First-principles data

Compound	Symmetry	Theory	Result
CdPd3	Pm-3m	PBEsol+DMFT	electronic specific-heat coefficient γ 6.532 mJ/(mol K²)
Zr2MgLa	P4mm	r2SCAN meta-GGA	hull distance 109 meV per atom; E_coh 4.21 eV per atom; DOS at the Fermi level 1.11 per eV per atom; Sommerfeld parameter γ from the bare DOS at E_F 10.44 mJ/(mol K²); ρ 5.45 g/cm³